Calculated properties

formula  symmetry  method  remark  result
La8AsP3Te4  R-3m  r²SCAN+rVV10  -  hull distance 1 meV/atom; cohesive energy 5.51 eV/atom; density of states at the Fermi level 0.44 per eV per atom; unenhanced Sommerfeld coefficient γ 16.5 mJ/(mol K²); density 6.04 g/cm^3; formation energy per atom including spin-orbit coupling -1.909 eV/atom
Ag–Ge–Se–S glass (11 at.% Ag, 20 at.% Ge, 47 at.% Se and 22 at.% S)  -  r²SCAN+rVV10  a learned potential made the glass  vibrational entropy S_vib at room temperature 4.73 k_B per atom; zero-point energy (ZPE) 30.1 meV/atom
RbLuO2  R-3m  DFT (r2SCAN)  -  heat capacity at 50 K and constant volume 23.6 J/(mol K); heat capacity at 100 K and constant volume 47.6 J/(mol K); heat capacity at 200 K and constant volume 75.2 J/(mol K); heat capacity at 298 K and constant volume 86.8 J/(mol K); heat capacity at 600 K and constant volume 96.0 J/(mol K); heat capacity at 1000 K and constant volume 98.4 J/(mol K)
Pd8InP2  C2/m  DFT (r2SCAN)  -  hull distance 42 meV/atom; cohesive energy 4.34 eV/atom; density of states at the Fermi level 0.33 per eV per atom; unenhanced Sommerfeld coefficient γ 8.7 mJ/(mol K²); density 10.13 g/cm^3
YNi2Ge2  I4/mmm  DFT (r2SCAN)  -  hull distance 0.0 meV/atom; cohesive energy 4.95 eV/atom; density of states at the Fermi level 0.61 per eV per atom; unenhanced Sommerfeld coefficient γ 7.15 mJ/(mol K²); density 7.34 g/cm^3
Ti2Zn5Ge  Pbam  DFT (r2SCAN)  -  hull distance 0.0 meV/atom; cohesive energy 2.91 eV/atom; density of states at the Fermi level 0.38 per eV per atom; unenhanced Sommerfeld coefficient γ 7.28 mJ/(mol K²); density 7.05 g/cm^3
BaGa2Se4  I422  r²SCAN+rVV10  -  phonon entropy at 50 K 43.4 J/(mol K); phonon entropy at 100 K 110.6 J/(mol K); phonon entropy at 200 K 209.3 J/(mol K); phonon entropy at 298 K 273.7 J/(mol K); phonon entropy at 600 K 392.7 J/(mol K); phonon entropy at 1000 K 480.9 J/(mol K)
YRh4Al8  I4/mmm  DFT (r2SCAN)  -  hull distance 89 meV/atom; cohesive energy 5.07 eV/atom; density of states at the Fermi level 0.42 per eV per atom; unenhanced Sommerfeld coefficient γ 12.9 mJ/(mol K²); density 5.89 g/cm^3